compound  symmetry  case  theory  remark  result
BiSrBaF  P4/nmm  -  PET-MAD-S 1.6 (machine-learned potential)  -  shear modulus (VRH average) 13.50 GPa; VRH-averaged elastic modulus E 34.98 GPa; C11 44.64 GPa; C12 20.25 GPa; C13 19.72 GPa; C33 48.15 GPa
MoVTa8  Cm  -  r2SCAN  -  atomic volume 17.3 Å³/atom
ZnPd3Mg2  P4/mmm  -  r2SCAN  -  shortest Pd–Zn distance 2.63 angstrom; shortest Mg–Pd distance 2.74 angstrom
Ti2O(PO4)2·2H2O  P-1  -  r2SCAN+rVV10  -  G 29 GPa; elastic modulus (E) 70 GPa
Sr4Ga(CN2)N3  P21/c  -  r2SCAN  -  Bader volume averaged over Sr sites 17.8 Å3; Bader volume averaged over Ga sites 13.4 Å3; Bader volume averaged over C sites 6.5 Å3; Bader volume averaged over N sites 18.7 Å3
MgNa2I2Br2  Cmmm  -  r2SCAN+rVV10  -  E_hull 24 meV per atom; cohesion energy 2.97 eV atom⁻¹; ρ_calc 3.75 g/cm3; formation enthalpy with spin-orbit coupling -1.540 eV atom⁻¹
MgCN2  P63/mmc  Li_i, optimal growth conditions for forming the defect  r2SCAN with HSE06 band edges  further charges may be stable  formation energy with the Fermi level at midgap 1.21 eV
LiAl2SbO6  R3  -  r2SCAN  -  band gap Eg neglecting spin-orbit coupling (r2SCAN) 4.03 eV
Tm contact to Ga2AsP(001)  -  -  r2SCAN  -  interface energy -3.86 J/m2
wurtsalt ZrZnN2  P3m1  (10-11)-oriented surface  r2SCAN  -  surface energy per unit area 1.41 J/m2
ζ-Mn2N  -  -  PBEsol  -  enthalpy of formation -0.41 eV atom⁻¹
Ga4La2O9  Pbam  -  r2SCAN  has imaginary modes  largest imaginary phonon frequency -165 cm⁻¹; highest lattice vibrational frequency 904 cm⁻¹; highest LO phonon frequency at Γ 904 cm⁻¹